According to MACE-MPA-0 (machine-learned potential), B2 MgAu (Pm-3m, No. 221) has a conventional cell volume of 35.99 Å³ and a number of atoms in the cell of 2. According to DFT-HSE06, dihafnium selenide (P6_3/mmc, No. 194) has a conventional cell volume (6 atoms) of 125.2 Å³. According to PET-OMat-S (machine-learned potential), cesium hexafluorotitanate (P-3m1, No. 164) has a conventional cell volume (Z = 1) of 177.7 Å³. According to DFT-r2SCAN, V4CrTe4 (I4/m, No. 87) has a conventional cell volume of 370.2 Å³, a number of formula units Z of 2 and a volume per atom of 20.57 Å³. At the PET-OMAD-S (machine-learned potential) level, BaCaBeN2 (Cmcm) shows a conventional cell volume (Z = 4) of 345.5 Å³. At the DFT-r2SCAN level, KCaGa2Sn2 (P63/mmc) shows a conventional cell volume of 347.5 Å³ and a number of formula units Z of 2. At the SevenNet-0 (machine-learned potential) level, Ga5AlN6 (P3m1, No. 156) shows a conventional cell volume of 138.6 Å³ and a number of formula units Z of 1. According to DFT-PBEsol, Mn16SnGe (C2/m, No. 12) has a conventional cell volume (36 atoms) of 399.2 Å³.